Simulation summary

monoclinic ZnTa2O6 in C2/m, No. 12; r2SCAN shifted to the HSE06 gap; refractive index at 589 nm (along b): 2.00; refractive index at 589 nm (at 11° from c): 2.00; refractive index at 589 nm (at 35° from a): 2.18
orthorhombic Rb2Li5B7O14 in Ama2, No. 40; r2SCAN shifted to the HSE06 gap; refractive index at 589 nm (along a): 1.56; refractive index at 589 nm (along b): 1.58; refractive index at 589 nm (along c): 1.57
monoclinic C12H6Br4O4S in C2/c, No. 15; r2SCAN+rVV10 shifted to the HSE06 gap; refractive index at 589 nm (at 31° from c): 1.84; refractive index at 589 nm (along b): 1.87; refractive index at 589 nm (at 28° from a): 2.09
RbAg2AsO4 in I-42m; r2SCAN shifted to the HSE06 gap; refractive index at 589 nm (across c): 1.94; refractive index at 589 nm (along c): 1.90
tetragonal Cs2UI5Cl in I4mm, No. 107; r2SCAN+U shifted to the HSE06 gap; refractive index at 589 nm (across c): 1.95; refractive index at 589 nm (along c): 1.93
orthorhombic Rb2Zn5P4 in Cmcm, No. 63; r2SCAN shifted to the HSE06 gap; refractive index at 589 nm (along a): 3.45; refractive index at 589 nm (along b): 3.60; refractive index at 589 nm (along c): 3.60
triclinic C17H13FO2 in P-1, No. 2; r2SCAN+rVV10 shifted to the HSE06 gap; refractive index at 589 nm (at 52° from b): 1.63; refractive index at 589 nm (at 37° from a): 2.06; refractive index at 589 nm (at 40° from b): 2.12
tetragonal Rb4PuO5 in I4, No. 79; r2SCAN shifted to the HSE06 gap; refractive index at 589 nm (across c): 1.86; refractive index at 589 nm (along c): 1.77
monoclinic BaCuAsSe3 in P21/m, No. 11; r2SCAN+rVV10 shifted to the HSE06 gap; refractive index at 589 nm (at 31° from a): 3.56; refractive index at 589 nm (at 48° from c): 4.11; refractive index at 589 nm (along b): 4.14
triclinic K6Fe3Br14 in P1, No. 1; r2SCAN+U+rVV10 shifted to the HSE06 gap; refractive index at 589 nm (at 3° from a): 1.90; refractive index at 589 nm (at 51° from b): 1.93; refractive index at 589 nm (at 21° from c): 1.93
CsLiZnPo2 in I-4m2; r2SCAN+rVV10 shifted to the HSE06 gap; refractive index at 589 nm (across c): 3.01; refractive index at 589 nm (along c): 2.91
orthorhombic Na2N2O3·H2O in Pbcm, No. 57; r2SCAN shifted to the HSE06 gap; refractive index at 589 nm (along a): 1.91; refractive index at 589 nm (along b): 1.61; refractive index at 589 nm (along c): 1.44
tetragonal Eu2HI2F in P-4m2, No. 115; r2SCAN+rVV10 shifted to the HSE06 gap; refractive index at 589 nm (across c): 2.12; refractive index at 589 nm (along c): 2.08
tetragonal NdTbCu2O2Te2 in P4mm, No. 99; r2SCAN shifted to the HSE06 gap; refractive index at 589 nm (across c): 3.09; refractive index at 589 nm (along c): 3.01
C9H6BrClO in P21/c; r2SCAN+rVV10 shifted to the HSE06 gap; refractive index at 589 nm (nearly perpendicular to the bc plane): 1.62; refractive index at 589 nm (along b): 1.98; refractive index at 589 nm (at 3° from c): 2.04
orthorhombic Sr4MgSi2N6 in Fddd, No. 70; r2SCAN shifted to the HSE06 gap; refractive index at 589 nm (along a): 2.21; refractive index at 589 nm (along b): 2.22; refractive index at 589 nm (along c): 2.24
triclinic C15H16AlN3O in P-1, No. 2; r2SCAN+rVV10 shifted to the HSE06 gap; refractive index at 589 nm (at 20° from a): 1.57; refractive index at 589 nm (perpendicular to the ac plane): 1.98; refractive index at 589 nm (at 12° from c): 2.29
Na3Cr3TiSe8 in R-3m; r2SCAN shifted to the HSE06 gap; refractive index at 589 nm (across c): 3.28; refractive index at 589 nm (along c): 3.02
K2YbBe2F8 in R-3m; r2SCAN shifted to the HSE06 gap; refractive index at 589 nm (across c): 1.44; refractive index at 589 nm (along c): 1.45
C6H11Cl13N2Zn6 in C2; r2SCAN+rVV10 shifted to the HSE06 gap; refractive index at 589 nm (nearly perpendicular to the bc plane): 1.71; refractive index at 589 nm (at 6° from c): 1.75; refractive index at 589 nm (along b): 1.75
rhombohedral TlCd2PaO6 in R3, No. 146; r2SCAN shifted to the HSE06 gap; refractive index at 589 nm (across c): 2.22; refractive index at 589 nm (along c): 2.18
monoclinic FrFeI3 in C2/c, No. 15; r2SCAN+U+rVV10 shifted to the HSE06 gap; refractive index at 589 nm (at 32° from a): 2.08; refractive index at 589 nm (along b): 2.08; refractive index at 589 nm (at 32° from c): 2.14
double perovskite La2ZnTiO6; r2SCAN shifted to the HSE06 gap; refractive index at 589 nm (at 46° from c): 2.20; refractive index at 589 nm (along b): 2.21; refractive index at 589 nm (at 10° from a): 2.22
tetragonal NaAcTiO4 in P4/nmm, No. 129; r2SCAN shifted to the HSE06 gap; refractive index at 589 nm (across c): 2.02; refractive index at 589 nm (along c): 2.05
HgCrSeO6 in C2; r2SCAN shifted to the HSE06 gap; refractive index at 589 nm (at 20° from c): 2.31; refractive index at 589 nm (along b): 2.57; refractive index at 589 nm (at 24° from a): 2.66
KMgBi in P4/nmm; r2SCAN shifted to the HSE06 gap + spin-orbit coupling; refractive index at 589 nm (across c): 3.65; refractive index at 589 nm (along c): 3.47
rhombohedral KOs(PO4)2 in R-3, No. 148; r2SCAN shifted to the HSE06 gap; refractive index at 589 nm (across c): 2.04; refractive index at 589 nm (along c): 1.97
Er2Mo3O10(SeO3)2·H2O in P21/m; r2SCAN shifted to the HSE06 gap; refractive index at 589 nm (at 4° from a): 2.07; refractive index at 589 nm (along b): 2.17; refractive index at 589 nm (nearly perpendicular to the ab plane): 2.21
monoclinic TlIn2PaBr8 in P2/m, No. 10; r2SCAN+rVV10 shifted to the HSE06 gap; refractive index at 589 nm (at 25° from c): 1.83; refractive index at 589 nm (along b): 2.08; refractive index at 589 nm (at 22° from a): 2.23
monoclinic C4H4N4O2Zn in P21/c, No. 14; r2SCAN+rVV10 shifted to the HSE06 gap; refractive index at 589 nm (at 37° from a): 1.63; refractive index at 589 nm (along b): 1.71; refractive index at 589 nm (at 47° from c): 1.76
monoclinic SrBiO(BO3) in P21/c, No. 14; r2SCAN shifted to the HSE06 gap; refractive index at 589 nm (along b): 1.96; refractive index at 589 nm (perpendicular to the bc plane): 1.98; refractive index at 589 nm (along c): 2.04
monoclinic CsFePuCl6 in C2, No. 5; r2SCAN+U+rVV10 shifted to the HSE06 gap; refractive index at 589 nm (at 3° from c): 1.62; refractive index at 589 nm (along b): 1.65; refractive index at 589 nm (nearly perpendicular to the bc plane): 1.65